At the DFT (r2SCAN) level, Zr8C3O2 (space group C2/m) shows a calculated bandgap of 0.00 eV.

At the r2SCAN+U level, K₃Cr(PO₄)₂ (space group C2/m, no. 12) shows a magnetic transition temperature (MFA) of 11 K, a Weiss temperature θW of -11 K, an energy span of the magnon dispersion of 1.9 meV and a highest magnon speed of 1.5 km/s.

At the r2SCAN+rVV10 level, RbMg(NH)(NH2) (space group Pnma) shows a m*_DOS (electrons) of 0.38 mₑ, a CB effective density of states at 300 K of 5.8e+18 cm^-3, an energy separation between the two lowest conduction bands of 1.48 eV, a hole mass of 2.0 mₑ, a valence-band density-of-states effective mass of 7.3 mₑ and a NV (300 K) of 4.9e+20 cm^-3.

According to BLYP, Ba₂SrPbPt₂O₆ (space group Cm, no. 8) (remark: doubtful: it includes the strain energy of another functional's geometry) has a heat of formation of -1.93 eV/atom.

According to DFT (r2SCAN), CsCl-type PdBe has a D_calc of 8.62 g cm⁻³, an E_compound − E_competing phases of -42 meV per atom, an E_coh of 4.53 eV/atom and an electronic density of states at the Fermi level N(EF) of 0.46 per eV per atom. In the lab, PdBe (Pm-3m) shows a density of 8.54 g/cm³ (X-ray density).

According to DFT (r2SCAN), CsBiSiO₄ (space group P2₁/m, no. 11) has a band gap Eg neglecting spin-orbit coupling (r2SCAN) of 4.07 eV.

According to r2SCAN+rVV10, YNi₃Cu₂ (space group P6/mmm, no. 191) (+1.5% biaxial strain in (0001), no Poisson relaxation) has a density of states within about 0.2 eV of the Fermi energy of 0.674 states/eV per atom, a strain-induced change in total energy of 6.464 meV per atom and a half-trace of the in-plane stress tensor (compression negative) of 4.896 GPa.

According to r2SCAN+rVV10, Nb₃ReSe₈ (space group Cm, no. 8) has a volume per atom of 21.6 A^3/atom.